Computed values

crystal, space group, functional, result
Ba2Co4P3As, "Amm2, No. 38", PBE, cell volume (20 atoms) 367.8 Å³; volume per atom 18.39 Å³
SnGe2S2O4, "P1, No. 1", SevenNet-l3i5 (machine-learned potential), cell volume 169.8 Å³; number of formula units Z 1
Sr2Co2O5, Cc, r2SCAN, cell volume (36 atoms) 482.8 Å³; volume per atom 13.41 Å³
Ba2RuCdO6, Fm-3m, HSE06, cell volume (Z = 4) 569.0 Å³